perovskite NdCrO3 by r2SCAN+U => unit cell volume 231.0 Å³, number of atoms in the cell 20, volume per atom 11.55 Å³
Rb2PtC2 [P-3m1] by GGA-PBE => unit cell volume (5 atoms) 135.5 Å³
Ag3TeSe4 [C2/m] by GGA-PBEsol => unit cell volume (Z = 2) 343.5 Å³
Ca2In [Pnma] by PET-MAD-S 1.6 (machine-learned potential) => volume of the conventional unit cell 384.1 Å³, number of atoms in the cell 12
Pr3NS3 [Pnma] by r²SCAN => unit cell volume (Z = 4) 667.2 Å³
Mg2Hg3Zn3Te8 [P3m1] by GGA-PBEsol => conventional cell volume 507.5 Å³, number of formula units Z 1
Hf2SnV2Te10 [P-3m1] by rVV10 => unit-cell volume 449.9 Å³, number of atoms in the cell 15, volume per atom 29.99 Å³
SnNBr [R-3m] by LDA => volume of the conventional unit cell (hexagonal axes) 332.6 Å³, number of formula units Z 6, volume per atom 18.48 Å³
Ga3AlN4 [P3m1] by PET-OMat-S (machine-learned potential) => conventional cell volume 91.76 Å³, number of formula units Z 1, volume per atom 11.47 Å³
WTiC2 [P31m] by MS0 => volume of the unit cell (Z = 3) 135.1 Å³
ordered In0.75Al0.25P [P-4m2] by r2SCAN+D4+SOC => cell volume V 192.6 Å³, number of atoms in the cell 8, volume per atom 24.07 Å³
Fe2(O2)(P2O7) [C2/c] by r2SCAN+U => cell volume (Z = 4) 793.0 Å³
Heusler Ni2NbGa by OFR2 => conventional cell volume 207.7 Å³, number of formula units Z 4
BaLaAs [Fmmm] by HSE => cell volume V (24 atoms) 809.1 Å³
MnGe2 [I4/mmm] by HSE (remark: doubtful) => unit-cell volume 103.0 Å³, number of atoms in the cell 6, volume per atom 17.17 Å³
Hf2Ge [I4/mcm] by LDA => cell volume V (Z = 4) 219.8 Å³
Sn2NI [C2/c] by r2SCAN+rVV10 => unit cell volume 433.0 Å³, number of atoms in the cell 16, volume per atom 27.06 Å³
Mn2PtPd [Pmmm] by GGA-PBE (remark: not the ground state) => volume of the conventional unit cell (Z = 1) 60.62 Å³
RbPaSe3 [I4/mcm] by r2SCAN+rVV10 => unit cell volume (20 atoms) 641.6 Å³
YIn7N8 [P4/mmm] by GGA-PBEsol => unit cell volume (16 atoms) 205.1 Å³
BaPd2PSb [P4mm] by GGA-PBE => cell volume 119.3 Å³, number of atoms in the cell 5
Ti4CoP [I422] by HSE => unit cell volume (Z = 2) 171.9 Å³, volume per atom 14.33 Å³
ordered Mo3Ge0.5Si0.5 [Pm-3] by HSE => unit cell volume (8 atoms) 116.5 Å³
cubic perovskite PbTiO3 by GGA-PBE => conventional cell volume 62.40 Å³, number of formula units Z 1